Simulation summary

tetragonal Sr2ZrSnO6 (strontium zirconium tin oxide) [I4/m, tetragonal] was studied in rigid-ion Morse (force field), where its unit cell volume (20 atoms) equals 275.0 Å³.
Within PET-OMat-S (machine-learned potential), orthorhombic Ge2N2O [Cmc2_1, orthorhombic] is found to have a unit cell volume of 284.3 Å³ and a number of atoms in the cell of 20.